DFT results

Q: What does r²SCAN+rVV10 give for hexagonal Fr$_{2}$TeAt$_{6}$ [No. 186]?
A: The unit cell volume (18 atoms) is 865.3 Å³.

Task: estimate the r2SCAN result for trigonal VMo$_{2}$CrN$_{4}$ [No. 156].
Answer: unit-cell volume 73.22 Å³ and number of atoms in the cell 8

Q: What does PBEsol give for rutile NbO2 [P42/mnm]?
A: The conventional cell volume is 71.66 Å³ and the number of formula units Z is 2.

Q: What does r2SCAN give for tetragonal MgLa$_{4}$Cu [No. 123]?
A: The volume of the unit cell is 183.2 Å³, the number of atoms in the cell is 6 and the volume per atom is 30.53 Å³.

Q: What does LDA give for hexagonal PbZnSe$_{2}$ [No. 187]?
A: The unit cell volume is 230.7 Å³ and the number of formula units Z is 2.

Task: estimate the r2SCAN result for AgCu2PSe4 [I-42m].
Answer: unit-cell volume 348.0 Å³ and number of atoms in the cell 16

Q: What does LDA give for HgGePAs [Cc]?
A: The cell volume V (16 atoms) is 376.0 Å³.

Q: What does r2SCAN give for orthorhombic Lu$_{2}$GeO$_{5}$ [No. 62]?
A: The unit cell volume is 398.4 Å³, the number of formula units Z is 4 and the volume per atom is 12.45 Å³.

Task: estimate the MS-PBEl result for YAu2Al [Fm-3m].
Answer: cell volume (16 atoms) 311.5 Å³

Q: What does EAM (force field) give for L12 Ni$_{3}$Fe?
A: The volume of the conventional unit cell (4 atoms) is 44.40 Å³.

Q: What does r2SCAN give for monoclinic AgCuSe$_{3}$ [No. 15]?
A: The volume of the unit cell is 905.6 Å³ and the number of formula units Z is 8.

Task: estimate the bond-order (force field) result for CdZnTe2 [R3m].
Answer: volume of the conventional unit cell (hexagonal axes) 368.1 Å³ and number of formula units Z 3

Task: estimate the PBE result for orthorhombic Ru$_{2}$PtNi [No. 65].
Answer: cell volume V (8 atoms) 109.2 Å³ and volume per atom 13.65 Å³

Q: What does HSE06 give for RbCu9ZnMnSb4S13 [C2]?
A: The unit cell volume (58 atoms) is 1216 Å³.

Q: What does r2SCAN give for Nb2CSi [P63/mmc]?
A: The conventional cell volume (8 atoms) is 111.3 Å³.

Task: estimate the r2SCAN result for rhombohedral NaLiTaNbO$_{6}$ [No. 146].
Answer: unit-cell volume (hexagonal axes, 30 atoms) 339.3 Å³ and volume per atom 11.31 Å³

Task: estimate the PBE result for tetragonal KAlH$_{4}$ (potassium aluminum hydride) [No. 119].
Answer: conventional cell volume (12 atoms) 193.2 Å³

Q: What does HSE06+D3 give for monoclinic Hf$_{2}$S$_{3}$Se [No. 6]?
A: The unit cell volume (6 atoms) is 141.1 Å³.

Task: estimate the HSE06 result for rock-salt SrO [Fm-3m].
Answer: cell volume (8 atoms) 137.0 Å³ and volume per atom 17.12 Å³

Task: estimate the optB86b-vdW result for rhombohedral CsRb$_{2}$SbF$_{6}$ [No. 146].
Answer: volume of the conventional unit cell (hexagonal axes, Z = 3) 645.4 Å³

Q: What does PBEsol give for Hf2ZnN [Cmcm]?
A: The cell volume V (Z = 4) is 234.9 Å³ and the volume per atom is 14.68 Å³.

Task: estimate the SevenNet-0 (machine-learned potential) result for tetragonal AgTaF$_{6}$ (silver hexafluorotantalate) [No. 132].
Answer: volume of the conventional unit cell 251.1 Å³ and number of formula units Z 2

Task: estimate the r2SCAN result for GaSi3C3N [Pm].
Answer: unit cell volume 84.14 Å³ and number of formula units Z 1

Q: What does r²SCAN+rVV10 give for orthorhombic BaLa$_{2}$ZnSe$_{5}$ [No. 62]?
A: The cell volume (36 atoms) is 1024 Å³ and the volume per atom is 28.45 Å³.

Task: estimate the PBEsol result for D03 Fe$_{3}$Ga.
Answer: cell volume V 181.9 Å³ and number of atoms in the cell 16

Q: What does mBEEF give for Rb2PdH4 [P42/mnm]?
A: The cell volume V is 307.2 Å³ and the number of formula units Z is 2.

Q: What does HSE06 give for BaHOAt [C2/m]?
A: The unit cell volume (16 atoms) is 471.5 Å³.

Task: estimate the r²SCAN+rVV10 result for rhombohedral K3RbCs4Cl8 [#166].
Answer: unit cell volume (hexagonal axes) 1736 Å³ and number of atoms in the cell 48

Q: What does HSE06 give for orthorhombic Cs$_{3}$TaSe$_{2}$Po$_{2}$ [No. 42]?
A: The unit cell volume is 1535 Å³, the number of formula units Z is 4 and the volume per atom is 47.97 Å³.

Task: estimate the r2SCAN result for tetragonal ZnAlBS$_{4}$ [No. 82].
Answer: unit cell volume (Z = 2) 262.2 Å³ and volume per atom 18.73 Å³

Task: estimate the r2SCAN result for CsZn4Sb3O12 [R3].
Answer: conventional cell volume (hexagonal axes) 769.8 Å³, number of atoms in the cell 60 and volume per atom 12.83 Å³

Task: estimate the PBEsol result for trigonal ZnSiN$_{2}$ (zinc silicon nitride) [No. 156].
Answer: unit cell volume (Z = 1) 41.68 Å³ and volume per atom 10.42 Å³